Calculated properties

Crystal & Space group & Case & Functional & Remark & Result \\
\hline
MgHF & I2₁2₁2₁ & - & DFT-HSE06 & - & calculated energy gap 6.19 eV \\
Y₁₀In₃Sn₃ & P6̄2m & neutral indium vacancy, cell size N_atoms = 32 & HSE12 & - & DOS near EF (about ±0.4 eV) 0.425 states/eV per atom \\
P4₂/nmc zirconia(100)/P4₂/nmc hafnium oxide (100), lattice match 3 & - & - & r²SCAN+rVV10 with HSE06 band edges & - & hole barrier from ZrO₂ into HfO₂ -0.132 eV; electron barrier from HfO₂ into ZrO₂ -0.745 eV \\
HfCu₄Sn & F4̄3m & - & DFT-r2SCAN & - & small-sphere absorption in water over the 400–700 nm range 14 μm²/μm³; small-sphere absorption in water over the 700–1350 nm range 3.2 μm²/μm³ \\
MgBeS₂ & Cm & holes & HSE06+SOC & - & absolute Seebeck coefficient S(T = 300 K) at doping level N = 1e+18 cm⁻³ 555 μV K⁻¹; absolute Seebeck coefficient S(T = 300 K) at doping level N = 1e+19 cm⁻³ 359 μV K⁻¹; absolute Seebeck coefficient S(T = 300 K) at doping level N = 1e+20 cm⁻³ 176 μV K⁻¹; absolute Seebeck coefficient S(T = 300 K) at doping level N = 1e+21 cm⁻³ 62 μV K⁻¹ \\
Zn₃CdSSe₃ & R3m & - & MS1 & doubtful: it includes the strain energy of another functional's geometry & E_form -0.36 eV atom⁻¹ \\
Mg₂IrP & Amm2 & - & DFT-r2SCAN & metallic, and in good metals electrons carry most of the heat & bulk modulus divided by modulus of rigidity 2.85; longitudinal acoustic velocity 4.51 km s⁻¹; sound velocity vT (shear mode) 2.20 km s⁻¹; mean sound velocity vm 2.47 km s⁻¹; Debye temperature 285 K; minimum lattice thermal conductivity 0.74 W/(m K) \\
KBiMgS₃ & P2₁/m & - & r²SCAN shifted to the HSE06 gap+SOC & - & calculated absorption threshold measured from the band-gap energy 0.16 eV; direct absorption onset at α = 10 μm⁻¹ 2.48 eV; optical absorption coefficient for vertical transitions at a wavelength of 589 nm 0.00 per μm; η_max of an ideal 0.5 μm thick solar cell (direct transitions only) 14.8 % \\
Ge₂Si & Cmcm & - & DFT-HSE06 & - & calculated Eg^dir 0.81 eV; calculated SOC-corrected band gap 0.65 eV \\
MgNi₄O₅(O₂)₂ & P2/c & - & r²SCAN+U & - & average Mg Bader charge 1.78 e; average Ni Bader charge 1.37 e; average O Bader charge -0.81 e \\
CuInSiS₄ & I4̄ & substitutional nickel impurity at the copper site, optimal growth conditions for forming the defect & r²SCAN with HSE06 band edges & - & formation energy at the VBM for charge state +1 -0.58 eV; formation energy at the VBM for charge state 0 0.49 eV; formation energy at the VBM for charge state -1 2.81 eV \\
stannite CZTS & - & +1.5% strain applied along the [100] axis & DFT-HSE06 & - & calculated energy gap 1.12 eV \\
Zr8Ni & I4/mmm & - & DFT-PBEsol & - & atomic volume 20.5 Å3/atom \\
MnPaSeS₂ & P2₁/m & - & DFT-r2SCAN & - & effective hole mass parallel to b 1.9 mₑ; c-axis hole effective mass 2.1 mₑ; hole effective mass perpendicular to the bc plane 37 mₑ \\
nickel monocarbide & Cmcm & - & DFT-r2SCAN & - & atomic volume 8.1 Å3/atom \\
X1-lanthanum oxyorthosilicate & - & - & r²SCAN+U ΔSCF, scaled to measurement & - & estimated lowest 4f→5d absorption energy of Ce³⁺ 3.47 eV \\
Ba₂PbPaS₆ & P2₁/c & - & r²SCAN+rVV10 & - & Pa–S nearest-neighbor distance 2.61 Å; Pb–S nearest-neighbor distance 2.76 Å; Ba–S nearest-neighbor distance 3.14 Å \\
TmB₂C₂ & P4/mbm & - & DFT-r2SCAN & - & real permittivity ε′ at 633 nm 0.99; Im(ε) at 633 nm 6.3 \\
Sn3AsSe6 & P21/m & 119Sn Mössbauer spectrum & r²SCAN+rVV10 & - & mean isomer shift δ with respect to CaSnO₃ or SnO₂ 2.53 mm/s \\
Imma zinc orthostannate (010) [spinel (110)] deposited on F4̄3m zinc telluride (110) & - & - & r²SCAN+rVV10 & - & interfacial work of separation 1.13 J/m^2; shortest nearest-neighbor distance across the interface 1.96 Å; interface dipole potential -0.56 eV \\
SrLaAu2 & P4/mmm & - & DFT-r2SCAN & - & La–Au nearest-neighbor distance 3.19 Å; Sr–Au nearest-neighbor distance 3.41 Å \\
manganese oxyhydroxide & Pnma & - & r²SCAN+U shifted to the HSE06 gap & - & direct absorption onset at α = 1 μm⁻¹ 3.25 eV; calculated absorption threshold measured from the band-gap energy 0.08 eV; direct absorption onset at α = 10 μm⁻¹ 3.42 eV; optical absorption coefficient for vertical transitions at a wavelength of 589 nm 0.00 per μm; η_max of an ideal 0.5 μm thick solar cell (direct transitions only) 2.5 % \\
NiGaO₃ & P6₃/mmc & with the lattice vectors of MnGaO₃ & SCAN & - & magnetic moment 0.20 μ_B/atom \\
Mn₃FeCo₄ & P4/mmm & (103) face & DFT-r2SCAN & - & E_vac − EF 4.32 eV \\